Simulation summary

## Cu5Ge2 in R3m
DFT (r2SCAN) results
450 nm reflectance: 54 %
550 nm reflectance: 32 %
633 nm reflectance: 63 %
650 nm reflectance: 69 %

## Au₆GaSb₂ in C2/m
DFT (r2SCAN) results
450 nm reflectance: 66 %
550 nm reflectance: 70 %
633 nm reflectance: 72 %
650 nm reflectance: 72 %

## NiPd₂Sc₃ in P4/mmm
DFT (r2SCAN) results
450 nm reflectance: 28 %
550 nm reflectance: 39 %
633 nm reflectance: 50 %
650 nm reflectance: 51 %

## La2AuGa2 in C2/m
DFT (r2SCAN) results
450 nm reflectance: 51 %
550 nm reflectance: 52 %
633 nm reflectance: 53 %
650 nm reflectance: 53 %

## Al₃IrRh₂Zr₃ in P6̄2m
DFT (r2SCAN) results
450 nm reflectance: 52 %
550 nm reflectance: 52 %
633 nm reflectance: 56 %
650 nm reflectance: 57 %

## Au₁₀BaIn in Pmmm
DFT (r2SCAN) results
450 nm reflectance: 48 %
550 nm reflectance: 57 %
633 nm reflectance: 62 %
650 nm reflectance: 62 %

## Ni₂P₂Sc in P4/nmm
DFT (r2SCAN) results
450 nm reflectance: 53 %
550 nm reflectance: 57 %
633 nm reflectance: 54 %
650 nm reflectance: 53 %

## GaNi₇Sb₂ in I4/mmm
DFT (r2SCAN) results
450 nm reflectance: 50 %
550 nm reflectance: 63 %
633 nm reflectance: 67 %
650 nm reflectance: 68 %